formula	symmetry	method	remark	result
Cu3Au	Pmm2, orthorhombic	PBEsol	-	unit cell volume 51.86 Å³; number of atoms in the cell 4; volume per atom 12.97 Å³
ScGeNO2	I212121, orthorhombic	r2SCAN	-	unit cell volume 204.0 Å³; number of atoms in the cell 20
AlAuHf2	I4/mmm, tetragonal	PBEsol	-	unit cell volume (8 atoms) 146.0 Å³; volume per atom 18.24 Å³
Sc4KGeAs2Te2	R-3m, rhombohedral	r2SCAN	-	unit cell volume (hexagonal axes) 743.4 Å³; number of atoms in the cell 30
LuErTe2	R-3m, rhombohedral	r2SCAN	-	unit cell volume (hexagonal axes) 333.6 Å³; number of formula units Z 3
In4Sr3O9	R32, rhombohedral	HSE06	-	unit cell volume (hexagonal axes) 704.3 Å³; number of formula units Z 3
V2TaC2	C2/m, monoclinic	r2SCAN	-	unit cell volume (Z = 6) 336.3 Å³
Pd2Ag3Rh	P4/mmm, tetragonal	PBEsol	-	unit cell volume 92.04 Å³; number of atoms in the cell 6; volume per atom 15.34 Å³
RuNb2B2	P4/mnc, tetragonal	PBE	-	unit cell volume (Z = 4) 238.8 Å³
CoCd2MgO4	R3m, rhombohedral	r2SCAN	not the ground state	unit cell volume (hexagonal axes, Z = 3) 333.9 Å³
TaTiNi2	P4/mmm	TM	-	unit cell volume (4 atoms) 54.95 Å³
CrN	P63/mmc	PBEsol	-	unit cell volume (Z = 2) 31.38 Å³
PtIr3	Imm2, orthorhombic	PBEsol	-	unit cell volume (Z = 2) 114.8 Å³; volume per atom 14.35 Å³
rock-salt silver chloride	-	PBEsol+D3	-	unit cell volume 157.0 Å³; number of formula units Z 4
Sn4Cd2HfCa	P4/mmm, tetragonal	PBEsol	-	unit cell volume 185.8 Å³; number of atoms in the cell 8; volume per atom 23.23 Å³
MoZrNa2O6	R3, rhombohedral	PBE	-	unit cell volume (hexagonal axes, 30 atoms) 379.5 Å³
potassium iodide	Pm-3m, cubic	r2SCAN	-	unit cell volume (Z = 1) 79.17 Å³
CuRhLiGe	Pnma, orthorhombic	r2SCAN	-	unit cell volume 201.4 Å³; number of atoms in the cell 16
V12AlGaN2	R-3	PBEsol	-	unit cell volume (hexagonal axes, 48 atoms) 593.3 Å³
AlZn3AsS3	Pmn21, orthorhombic	r2SCAN	-	unit cell volume (Z = 2) 326.4 Å³; volume per atom 20.40 Å³
HgCaO2	R-3m, rhombohedral	PBEsol	-	unit cell volume (hexagonal axes) 203.9 Å³; number of atoms in the cell 12
Ni2Sc2Te5	P4/mmm	r2SCAN+rVV10	-	unit cell volume 212.0 Å³; number of atoms in the cell 9
CoTa3B4	P21/m, monoclinic	r2SCAN	-	unit cell volume (16 atoms) 165.1 Å³
2H-silicon	-	revPBE	-	unit cell volume 83.05 Å³; number of atoms in the cell 4
orthorhombic cesium tin bromide	-	r2SCAN	-	unit cell volume (20 atoms) 747.8 Å³
C14H16MgN2O12	P-1, triclinic	r2SCAN+rVV10	-	unit cell volume (Z = 1) 415.8 Å³
Nb2TaO5	R-3, rhombohedral	r2SCAN	-	unit cell volume (hexagonal axes) 3098 Å³; number of formula units Z 30
W2SiB2	P4/mbm, tetragonal	r2SCAN	-	unit cell volume (10 atoms) 104.8 Å³; volume per atom 10.48 Å³
Sn3Lu5	P63/mcm, hexagonal	PBEsol	-	unit cell volume (16 atoms) 405.8 Å³; volume per atom 25.36 Å³
ScOF	P21/c	r2SCAN	-	unit cell volume 147.6 Å³; number of formula units Z 4
Zn2Ca3Ge4	C2/m, monoclinic	r2SCAN	-	unit cell volume (Z = 2) 380.7 Å³; volume per atom 21.15 Å³
ReW3	P42/mmc, tetragonal	MACE-MPA-0 (machine-learned potential)	-	unit cell volume (Z = 2) 128.2 Å³